Simulation summary

With r2SCAN+D3(BJ)-ATM, we obtain for zinc-blende BP (space group F-43m) a unit cell volume of 92.53 Å³ and a number of atoms in the cell of 8.
Calculations on MgAg4 (space group I4/m, tetragonal) with r2SCAN meta-GGA yield a unit cell volume of 174.1 Å³, a number of formula units Z of 2 and a volume per atom of 17.41 Å³.
Calculations on Cr7RuN16 (space group P-6m2) with r2SCAN meta-GGA yield a unit cell volume (24 atoms) of 195.4 Å³.
With r2SCAN meta-GGA, we obtain for HfSiSe (space group P4/nmm) (remark: doubtful: it relaxed to a cell whose proportions differ from the given one's by over 8%) a unit cell volume (6 atoms) of 115.3 Å³.